DFT results

Compound; Symmetry; System; Functional; Remark; Result; experiment
LaPd2Al2(103) slab; P4/nmm, no. 129; PdAl-terminated, with PdAl and 2 La beneath; DFT-r2SCAN; -; isotropic part of the surface stress tensor (positive for tension) 0.8 N/m; -
HfZrBiSb; P-3m1, no. 164; -; DFT-PBEsol; without LO-TO splitting; top zone-centre optical mode 222 cm⁻¹; -
CaPt5Sn2; Immm, no. 71; -; DFT-r2SCAN; -; worst-axis resistivity scaling figure of merit ρ0 × λ 41.7 ×10⁻¹⁶ Ω m²; -
Y8Mg; Fmmm, no. 69; -; DFT-r2SCAN; -; "net magnetization 0.00 T; spin polarisation P(EF) 25 %"; -
MoTcB4; Pmmn, no. 59; spin-orbit: if heavy; DFT-r2SCAN; -; "minimum over directions of the phonon-limited resistivity ρ at 300 K (r2SCAN, with SOC correction if any) 5.31 μΩ-cm; r2SCAN electrical resistivity anisotropy ratio (max/min, including any SOC correction) 5.41; ρph(77 K) from Ziman's resistivity formula 0.61 μΩ-cm; temperature coefficient of the phonon-limited resistivity at 300 K (r2SCAN, with any spin-orbit correction) 0.484 % per K; r2SCAN Drude scattering time τ of electrons at 300 K, including any SOC correction 21.0 fs; plasma frequency ωp (r²SCAN, with any spin-orbit correction) 4.61 eV"; -
Hf2Pd3Cu4; C2/m; -; DFT-r2SCAN; -; "⟨V_Bader⟩(Hf) 12.7 Å^3; ⟨V_Bader⟩(Pd) 17.6 Å^3; ⟨V_Bader⟩(Cu) 13.4 Å^3"; -
YNbO4 (yttrium niobate); C2/m, no. 12; Y vacancy defect; r2SCAN with HSE06 band edges; By its imaginary polar vibration the perfect crystal would distort at 0 K, and these numbers are for the undistorted form; "(+2/+1) charge transition level above the VBM 1.35 eV; (+2/+1) charge transition level below the CBM 3.51 eV; (+1/-3) charge transition level above the VBM 1.70 eV; (+1/-3) charge transition level below the CBM 3.17 eV"; -
Sc6MnIn2; P-62m, no. 189; -; DFT-r2SCAN; -; "shear modulus of elasticity 37.4 GPa; Young modulus 94.5 GPa; ν 0.26; ρ 4.46 g/cc; bulk modulus 65.9 GPa; universal elastic anisotropy index 0.36"; -
MgBeTe2; P41212, no. 92; -; r2SCAN+rVV10; -; average volume per atom 28.5 Å³/atom; -
W4MoCr; P4/mmm, no. 123; -; DFT-r2SCAN; -; "C_abs/V of a small sphere in water (400–700 nm) 9.8 μm²/μm³; C_abs/V of a small sphere in water (700–1350 nm) 4.7 μm²/μm³"; -
Ca2MgCu3; P63/mmc, no. 194; -; DFT-r2SCAN; -; "Vzz(Ca) 0.45 ×10²¹ V/m²; ηQ(Ca) 0.00; unsigned quadrupole coupling constant (QCC) of Ca 0.440 MHz; highest ν_NQR(Ca) 0.094 MHz; Vzz(Mg) -0.60 ×10²¹ V/m²; ηQ(Mg) 0.00"; -
HfMo7; Im-3m; -; DFT-r2SCAN; -; "stiffness matrix element C11 445 GPa; stiffness matrix element C12 148 GPa; stiffness matrix element C44 88.3 GPa"; -
Li2CrO4 (lithium chromate); R-3, no. 148; -; DFT-r2SCAN; -; "ρ 2.47 g/cc; decomposition energy (negative if stable) -101 meV atom⁻¹; energy of cohesion 4.71 eV atom⁻¹"; density = 2.426 g/cm³ (phenacite structure)
La5CO4; I4/m, no. 87; -; DFT-r2SCAN; -; "bare intraband plasma frequency ħω_p 4.99 eV; lowest of the three principal unscreened plasma energies 4.86 eV; first (lowest) plasmon energy 12.47 eV; −ε1/ε2 at 633 nm 0.38; solar absorptance at zero transmittance 44 %; VLT (10 nm film) 70 %"; -
monolayer ZrSe3 on Os(0001); -; -; r2SCAN+rVV10; the sheet didn't stay whole; "unrelaxed W_sep 2.05 J/m2; height of the monolayer above the substrate surface 2.44 Å; work function Φ of the contact 5.50 eV; change in E_vac after adding the 2D layer -0.592 eV"; -
SrSiAs2; I-42d, no. 122; -; DFT-PBEsol; -; electron effective mass 0.38 m0; -